Calculated properties

PBE0 gives the (Sc_Zr–Mg_Zr) defect complex in m-ZrO2 a (3−/−) transition level above the valence band of 2.01 eV.
r2SCAN predicts that the (N_O–B_Mg) defect complex in rock-salt MgO (remark: B_Mg–N_O(+4) has rearranged away from the named sites; B_Mg–N_O(+4) may not be converged) has a (0/4+) transition level above the valence band of 0.45 eV.
HSE06 predicts that Gd on Ca's site in Ca3WO6 [P21/c] (site 4e at 0.23 0.06 0.74) (remark: further charges may be stable; 4f levels left out) has a (0/+) donor level above the valence band of 4.21 eV and a (0/+) donor level below the conduction band of 0.53 eV.
r2SCAN with HSE06 band edges predicts that La_Ca in langasite-type Ca3Al3NbSi2O14 (remark: further charges may be stable) has a (0/+) donor level above the valence band of 4.23 eV and a (0/+) donor level below the conduction band of 1.37 eV.
HSE06 predicts that V_Ga in barium magnesium gallium phosphide Ba2MgGa2P4 [C2/m] (remark: further charges may be stable) has a (−/+) transition level above the valence band of 0.33 eV, a (−/+) transition level below the conduction band of 0.58 eV, a (3−/−) transition level above the valence band of 0.91 eV and a (3−/−) transition level below the conduction band of 0.01 eV.
HSE06 predicts that S_As in BaGe2As2 [P42mc] has a (0/+) donor level above the valence band of 0.69 eV and a (0/+) donor level below the conduction band of 0.01 eV.
r2SCAN with HSE06 band edges gives V_Ga in defect chalcopyrite ZnGa2S4 [I-4] (site 2b at 0 0 0.5) (remark: further charges may be stable) a (3−/2−) triple acceptor level above the valence band of 2.27 eV and a (3−/2−) triple acceptor level below the conduction band of 1.27 eV.
HSE06 gives F on O's site in Li4SeO5 [C2/c] (site 8f at 0.18 0.33 0.66) a (0/+) donor level above the valence band of 3.23 eV, a (0/+) donor level below the conduction band of 1.58 eV, a (−/0) acceptor level above the valence band of 3.61 eV and a (−/0) acceptor level below the conduction band of 1.19 eV.
DD-RSH-CAM predicts that V_O in Te2O3F2 [P-1] (site 2i at 0.39 0.15 0.07) (remark: further charges may be stable) has a (0/2+) transition level above the valence band of 3.02 eV, a (0/2+) transition level below the conduction band of 2.82 eV, a (2−/0) transition level above the valence band of 4.19 eV and a (2−/0) transition level below the conduction band of 1.64 eV.
DD-RSH-CAM gives N_O in ZnAlON [Pmc21] a (−/0) acceptor level above the valence band of 1.58 eV and a (−/0) acceptor level below the conduction band of 2.88 eV.
DD-RSH-CAM predicts that O_i in Y2(CO3)3 [I213] (remark: further charges may be stable) has a (+/2+) double donor level above the valence band of 1.80 eV, a (+/2+) double donor level below the conduction band of 8.65 eV, a (0/+) donor level above the valence band of 3.69 eV and a (0/+) donor level below the conduction band of 6.77 eV.
r2SCAN predicts that the (Ga_Si–C_Si) defect complex in quartz (SiO2) [P3221] has a (−/0) acceptor level above the valence band of 1.33 eV.
HSE06 predicts that Dy_Cd in CdAlAsSe [R3m] (remark: 4f levels left out) has a (0/+) donor level above the valence band of 1.99 eV and a (0/+) donor level below the conduction band of 0.02 eV.
PBE0 gives the (V_Sc–Si_Sc) defect complex in cubic Sc2O3 [Ia-3] (remark: the host may rearrange around Si_Sc–v_Sc(+3); the host may rearrange around Si_Sc–v_Sc(+2)) a (2+/3+) triple donor level above the valence band of 0.95 eV.
r2SCAN with HSE06 band edges predicts that N on Se's site in YScO2Se [P21/m] (remark: further charges may be stable) has a (+/2+) double donor level above the valence band of 0.28 eV, a (+/2+) double donor level below the conduction band of 2.97 eV, a (−/+) transition level above the valence band of 0.92 eV and a (−/+) transition level below the conduction band of 2.32 eV.
r2SCAN+rVV10 with HSE06 band edges predicts that Te on Zn's site in ZnBeTe2 [Pmn21] has a (2−/−) double acceptor level above the valence band of 1.41 eV and a (2−/−) double acceptor level below the conduction band of 1.16 eV.
HSE06 predicts that In on Si's site in TiFeRuSi [F-43m] has a (−/0) acceptor level above the valence band of 0.00 eV and a (−/0) acceptor level below the conduction band of 1.37 eV.
r2SCAN+rVV10 with HSE06 band edges predicts that Cu_i in Te2SeO7 [Pmn21] (remark: further charges may be stable) has a (0/2+) transition level above the valence band of 1.57 eV, a (0/2+) transition level below the conduction band of 2.98 eV, a (−/0) acceptor level above the valence band of 1.94 eV and a (−/0) acceptor level below the conduction band of 2.61 eV.
HSE06 predicts that V_P in silver phosphide AgP15 [P-1] (site 2i at 0.37 0.55 0.63) (remark: further charges may be stable) has a (−/+) transition level above the valence band of 1.11 eV and a (−/+) transition level below the conduction band of 0.54 eV.
HSE06 predicts that Er_Cd in CdAl4Sb4S [R3m] (remark: 4f levels left out) has a (0/+) donor level above the valence band of 1.32 eV and a (0/+) donor level below the conduction band of 0.02 eV.
r2SCAN with HSE06 band edges predicts that Mg_Ga in MgGa2GeN4 [I-42m] (remark: further charges may be stable) has a (−/0) acceptor level above the valence band of 0.60 eV and a (−/0) acceptor level below the conduction band of 2.82 eV.
HSE06 gives W_Mg in double perovskite Sr2MgWO6 [I4/m] a (3+/4+) transition level above the valence band of 3.47 eV, a (3+/4+) transition level below the conduction band of 0.99 eV, a (2+/3+) triple donor level above the valence band of 3.58 eV, a (2+/3+) triple donor level below the conduction band of 0.88 eV, a (+/2+) double donor level above the valence band of 3.64 eV and a (+/2+) double donor level below the conduction band of 0.82 eV.
PBE0 gives the (V_Be–V_Be) defect complex in wurtzite BeO [P63mc] (remark: v_Be–v_Be(-3) may not be converged; v_Be–v_Be can rearrange into a lower defect) a (3−/2−) triple acceptor level above the valence band of 3.27 eV.
r2SCAN with HSE06 band edges predicts that Ta_i in sinoite (Si2ON2) (remark: further charges may be stable) has a (3−/2−) triple acceptor level above the valence band of 5.68 eV and a (3−/2−) triple acceptor level below the conduction band of 0.92 eV.